Simulation summary

* tetragonal V$_2$Zr$_2$GeSi [P4mm, tetragonal]: SevenNet-0 (machine-learned potential) unit-cell volume 100.7 Å³, number of formula units Z 1
* monoclinic CuNb$_2$P [P2$_1$/m, monoclinic]: r2SCAN meta-GGA conventional cell volume (8 atoms) 117.8 Å³
* Au4InSn [C2]: GGA-PBEsol unit cell volume 232.4 Å³, number of formula units Z 2
* tetragonal ordered CdSe$_{0.25}$S$_{0.75}$ [P$\bar{4}$m2, tetragonal]: r2SCAN+rVV10 volume of the unit cell (8 atoms) 206.6 Å³, volume per atom 25.83 Å³